Calculated properties

| Formula | Symmetry | System | Method | Remark | Shortest Ga–X distance (X in the first shell) [Å] |
|---|---|---|---|---|---|
| TiNbGa2 | Pmmm, orthorhombic | -2.25% (001) biaxial strain | LDA | doubtful | 2.723 |